First-principles data

formula, symmetry, case, functional, remark, E_surf [J m⁻²]
(100)-oriented orthorhombic Cd3 Hg2 Te5 surface, "Imm2, no. 44", 9.2 Å film, PBEsol+D3, doubtful: it includes the strain energy of another functional's geometry, 0.38
(101̄1)-oriented trigonal Ba1 Mg2 Sb2 surface, "P3̄m1, no. 164", "Mg-terminated, with Sb beneath", r²SCAN+rVV10, -, 0.50
(111)-oriented cubic Al1 Os2 W1 surface, "Fm3̄m, no. 225", -, r²SCAN+rVV10, -, 2.80
(321̄)-oriented monoclinic As1 Cd4 In8 P15 Sn4 surface, "Cm, no. 8", -, r²SCAN+rVV10, -, 0.84